DFT results

Task: estimate the r2SCAN+rVV10 result for MnBaP2Se8 (space group P-3).
Answer: site-projected magnetic moment of Mn 3.28 μB